{"compound": "MgCd(SCN)4", "space_group": "Pc, no. 7", "method": "r2SCAN", "unit cell volume [Å³]": 708.4, "number of formula units Z": 2, "volume per atom [Å³]": 25.30}
{"compound": "CsC2", "space_group": "I4/mmm, no. 139", "method": "r²SCAN+SOC", "unit cell volume (Z = 2) [Å³]": 177.4}